Computed values

Calculations on a configurationally random alloy of YTi0.5Cr0.5O3 (Pnma, no. 62) with r²SCAN+U yield a mean absolute spin magnetic moment within Cr atomic spheres of 2.38 μB and a mean absolute spin magnetic moment within Ti atomic spheres of 0.64 μB.
With r²SCAN+U, we obtain for a configurationally random alloy of LaV0.75Rh0.25O3 (P21/c, no. 14) a mean absolute spin magnetic moment within V atomic spheres of 1.48 μB.
With DFT (r2SCAN), we obtain for a configurationally random alloy of YSi0.5Ga0.5 (Cmcm, no. 63) a mean absolute spin magnetic moment within Y atomic spheres of 0.07 μB.
With r²SCAN+U, we obtain for a random alloy of Sr3Fe3Nb0.2Sb0.8Si2O14 (P321) a mean absolute spin magnetic moment within Fe atomic spheres of 3.82 μB and a mean absolute spin magnetic moment within O atomic spheres of 0.11 μB.
Calculations on a random alloy of Cd0.25Mn0.75Se (P63mc) with r²SCAN+rVV10 yield a mean absolute spin magnetic moment within Mn atomic spheres of 4.25 μB.
With r²SCAN+U, we obtain for a configurationally random alloy of GdTi0.75Al0.25O3 (Pnma, no. 62) a mean absolute spin magnetic moment within Gd atomic spheres of 6.84 μB and a mean absolute spin magnetic moment within Ti atomic spheres of 0.66 μB.